{"compound": "SrMg2AsP", "space_group": "Cmmm", "method": "r2SCAN", "cell volume V (Z = 4) [Å³]": 470.7}
{"compound": "Ca₂TiO₄", "space_group": "I4/mmm", "method": "r2SCAN", "cell volume V [Å³]": 181.6, "number of atoms in the cell": 14}
{"compound": "Cu2SnCl6", "space_group": "R-3", "method": "HSE06+D3", "cell volume V (hexagonal axes) [Å³]": 653.4, "number of formula units Z": 3}
{"compound": "PtSbAs", "space_group": "Pca2₁", "method": "r2SCAN+rVV10", "cell volume V (12 atoms) [Å³]": 243.0, "volume per atom [Å³]": 20.25}